{"compound": "TmCsSiS4(001)", "space_group": "#19", "system": "terminated by Cs over S, from the bulk band edges", "method": "r2SCAN+rVV10", "remark": "4f levels left out", "surface electron affinity [eV]": 0.53}
{"compound": "ScY2La9", "space_group": "#123", "method": "r2SCAN", "log moment slope with log volume": 2.09, "hydrostatic bulk modulus [GPa]": 25.7}
{"compound": "Rb2SrNp2O7", "space_group": "I4/mmm", "method": "HSE06", "computed least direct gap [eV]": 3.10}
{"compound": "C17H15BrO3S", "space_group": "#2", "method": "r2SCAN+rVV10", "volume [Å³/atom]": 9.9}
{"compound": "U2O3", "space_group": "#164", "method": "r2SCAN+U", "volume [Å³/atom]": 15.6}
{"compound": "Ir2Ca3Si3", "space_group": "#63", "method": "r2SCAN", "volume [Å³/atom]": 20.6}
{"compound": "Sn2NpGaBr8", "space_group": "#10", "method": "HSE06", "computed least direct gap [eV]": 2.95}
{"compound": "Ru5NbTi6", "space_group": "#71", "method": "r2SCAN", "reflectance (450 nm) [%]": 59, "reflectance (550 nm) [%]": 61, "reflectance (633 nm) [%]": 61, "reflectance (650 nm) [%]": 61}